Simulation summary

At the r2SCAN+rVV10 level, AcBiTe4 [P4/nmm] shows a total spin moment per formula unit of 0.00 μB.
At the r2SCAN+rVV10 level, tetragonal In2GeSe [No. 141] shows a total spin moment per formula unit of 0.00 μB.
According to r2SCAN+rVV10, rhombohedral CaGeF6 [No. 148] has a total spin moment per formula unit of 0.00 μB.
According to r2SCAN, rhombohedral V3InO6 [No. 146] (remark: another spin order may be lower) has a total spin moment per formula unit of 6.0 μB.
At the PBE level, K3LiPt2O6 [C2/m] shows a total spin moment per formula unit of 0.00 μB.
At the r2SCAN level, tetragonal MgCoGe [No. 129] (remark: the magnetic order is undecided) shows a total spin moment per formula unit of 0.00 μB.
According to r2SCAN, triclinic Li4Sr3CaGa3AlN8 [No. 2] has a total spin moment per formula unit of 0.00 μB.
At the r2SCAN level, cubic TaRePtZn [No. 216] shows a total spin moment per formula unit of 0.00 μB.
At the r2SCANh level, rhombohedral LaWN3 shows a total spin moment per formula unit of 0.00 μB.
According to r2SCAN, trigonal Ta3CN [No. 156] has a total spin moment per formula unit of 0.00 μB.
At the PBEsol+SOC level, tetragonal CrPt2Ag [No. 123] shows a total spin moment per formula unit of 0.00 μB.
According to r2SCAN, monoclinic GeTaO4 [No. 12] has a total spin moment per formula unit of 0.00 μB.
At the r2SCANh level, CuAu-ordered InGaP2 [P-4m2] shows a total spin moment per formula unit of 0.00 μB.
At the LAK level, rhombohedral ScTiAl2O6 [No. 146] (remark: another spin order may be lower) shows a total spin moment per formula unit of 1.0 μB.
According to HSE06, BaI2 [Pnnm] has a total spin moment per formula unit of 0.00 μB.
According to MS-PBEl, trigonal VWSe2Te2 [No. 156] (remark: another spin order may be lower) has a total spin moment per formula unit of 0.95 μB.
According to PBE, hexagonal WCrB [No. 189] has a total spin moment per formula unit of 0.00 μB.
At the r2SCAN level, cubic Pb2TiRuO6 [No. 225] (remark: another spin order may be lower) shows a total spin moment per formula unit of 2.0 μB.
At the r2SCAN level, V4Cr2Ga3N3 [C2/c] shows a total spin moment per formula unit of 2.63 μB.
According to r2SCAN+U, rhombohedral Co2GeO4 [No. 166] has a total spin moment per formula unit of 0.00 μB.
According to PBEsol+SOC, trigonal VInSbF6 [No. 143] has a total spin moment per formula unit of 3.00 μB.
According to r2SCAN+rVV10, orthorhombic K5HfO3N [No. 61] has a total spin moment per formula unit of 0.00 μB.
At the HSE06 level, LaAc3Fe4O12 [Im-3m] shows a total spin moment per formula unit of 0.00 μB.
At the r2SCAN level, trigonal Zn2SiS2 [No. 156] shows a total spin moment per formula unit of 0.00 μB.
At the r2SCAN+rVV10 level, orthorhombic LuCo3NiB [No. 65] shows a total spin moment per formula unit of 0.00 μB.
According to r2SCAN+rVV10, monoclinic Ca3PdSnO6 [No. 15] has a total spin moment per formula unit of 0.00 μB.
According to LMBJ, monoclinic TiMnO4 [No. 14] has a total spin moment per formula unit of 0.00 μB.
At the r2SCAN level, rhombohedral UHfN2 [No. 166] shows a total spin moment per formula unit of 2.1 μB.
According to r2SCAN+rVV10, MgCd3Te4 [P-43m] has a total spin moment per formula unit of 0.00 μB.
At the r2SCAN level, tetragonal VAu4 [No. 87] shows a total spin moment per formula unit of 0.00 μB.
At the SCAN+rVV10 level, Co3B [Pnma] shows a total spin moment per formula unit of 4.15 μB.
At the HSE06 level, cubic CaFe7O12 [No. 204] (remark: not the ground state; doubtful: the run may have ended in a false, metastable or unconverged electronic or spin state) shows a total spin moment per formula unit of 14.0 μB.